Q: What does derived from the RPA on the spins' coupling (on r2SCAN+U's orbitals) give for ZnCrO(AsO4) (space group C2/c)?
A: The ΔE_RPA = E(FM) − E(lowest antiparallel order) is 17 meV per magnetic atom.